Simulation summary

Ba₂Pt₄Zn₅ (space group #69); r2SCAN meta-GGA; unit cell volume 915.6 Å³; number of atoms in the cell 44
AgCuF₆ (space group #149); PET-OMat-S (machine-learned potential); unit cell volume 101.6 Å³; number of formula units Z 1; volume per atom 12.70 Å³